Computed values

GaAl2N3 (space group P6_1) | r²SCAN | shear modulus 126 GPa | Young's modulus 314 GPa
Gd4Ni13C4 (space group Cmmm) | r²SCAN | shear modulus 65.9 GPa | Young's modulus 175 GPa | Poisson ratio 0.33 | density 8.87 g/cm³ | hydrostatic bulk modulus 167 GPa | universal anisotropy index 0.20
Sr2Zn3Si (space group Fmmm) | r²SCAN | shear modulus 29.5 GPa | Young's modulus 72.7 GPa | Poisson ratio 0.23 | density 4.53 g/cm³ | hydrostatic bulk modulus 43.3 GPa | universal anisotropy index 0.55
Cu2MgSiTe4 (space group I-42m) | r2SCAN+rVV10 | shear modulus 22 GPa | Young's modulus 59 GPa